r2SCAN predicts that Sr$_{3}$Pd$_{4}$Ge$_{4}$ (No. 71) has an average volume per atom of 22.0 Å³/atom. PBEsol predicts that FeNiPd2 (P4/mmm) has a ρ$_{el}$-ph (T = 300 K, lowest-resistivity direction) of 2.87 μΩ·cm, an average phonon-limited current spin polarization of 90 %, a magnitude of the average transport spin polarization (electron–phonon scattering only) of 90 % and a maximum spin polarization of the phonon-limited current over all directions of 90 %.